Q: What does PET-OMat-S (machine-learned potential) give for RhCo₆ [Cmcm]?
A: The volume of the conventional unit cell (Z = 4) is 340.8 Å³.

Q: What does PET-OMAD-S (machine-learned potential) give for TaVSn₂ [I4mm]?
A: The volume of the conventional unit cell is 163.9 Å³, the number of atoms in the cell is 8 and the volume per atom is 20.48 Å³.

Task: estimate the PBE+U result for K₂Co₄Zn₂O₇ [P4₂/mnm].
Answer: volume of the conventional unit cell (30 atoms) 405.0 Å³

Q: What does MACE-MPA-0 (machine-learned potential) give for CdZnGa₄O₈ [F4̄3m]?
A: The volume of the conventional unit cell is 635.9 Å³ and the number of atoms in the cell is 56.